compound, symmetry, theory, remark, formation energy per atom [eV atom⁻¹], experiment
Al6PAs5, P-4m2, TM, -, -0.42, -
PtPd6Au, Fm-3m, GAM, -, -0.03, -
RbKCdO2, I4mm, r2SCAN meta-GGA, -, -1.22, -
Y2MgSi2, P4/mbm, r2SCAN meta-GGA, -, -0.79, -
K3TaS4, Pnma, r²SCAN+rVV10, -, -1.48, -
Pb3WO6, P2_1/c, r²SCAN+rVV10, -, -1.75, -
Mg2Cu, P4/mmm, vdW-DF2, -, -0.09, Mg2Cu (Fddd): formation enthalpy = -28.8 kJ/mol (298 K)
Ba2CoS3, Pnma, r2SCAN meta-GGA, -, -1.79, -
GdYAs2, R-3m, r2SCAN meta-GGA, doubtful: it includes the strain energy of another functional's geometry, -1.79, -
CsRbSiTe3, P-1, r²SCAN+rVV10, -, -0.82, -
Pd5Sn, Cmme, r2SCAN meta-GGA, -, -0.35, -
NaLi2AcAs2, P-3m1, r2SCAN meta-GGA, -, -1.11, -
NbWGe2Si2, Cmmm, HSE06 hybrid DFT, doubtful: it includes the strain energy of another functional's geometry, -0.27, -
C14H14N4, P-1, r²SCAN+rVV10, -, 0.03, -
La2MgZn3In4, P-4m2, r2SCAN meta-GGA, -, -0.48, -
Mn5Ge3, P6_3/mcm, r2SCAN meta-GGA, -, -0.19, -